We ran r2SCAN+rVV10 with HSE06 band edges on MnTe(112̄0) covered by ZnCN₂(110) and found that its Ev(ZnCN₂) - Ev(MnTe) is -2.09 eV and its Ec(ZnCN₂) - Ec(MnTe) is 1.76 eV.
We ran r2SCAN+rVV10 with HSE06 band edges on cubic ZrO₂(110) covered by YBO₃(100) and found that its Ev(YBO₃) - Ev(ZrO₂) is -0.778 eV and its Ec(YBO₃) - Ec(ZrO₂) is 1.34 eV.
When I222 Ag2BaSnSe4(010) on P63/mmc CaIn2P2(0001) is calculated with r2SCAN+rVV10 with HSE06 band edges, the Ev(Ag₂BaSnSe₄) - Ev(CaIn₂P₂) is 0.23 eV and the Ec(Ag₂BaSnSe₄) - Ec(CaIn₂P₂) is -0.04 eV.
We ran r2SCAN+rVV10 with HSE06 band edges on MgSiN₂(010) covered by GeS(001) and found that its Ev(GeS) - Ev(MgSiN₂) is 1.66 eV and its Ec(GeS) - Ec(MgSiN₂) is -2.24 eV.